r²SCAN run on ScZr3 (Pm-3m) finished: shear modulus = 35 GPa, Young's modulus = 91 GPa
r²SCAN run on Hf3Zr2In2 (#12) finished: shear modulus = 53.3 GPa, Young's modulus = 137 GPa, Poisson ratio = 0.28, density = 10.2 g/cm³, hydrostatic bulk modulus = 104 GPa, universal anisotropy index = 0.89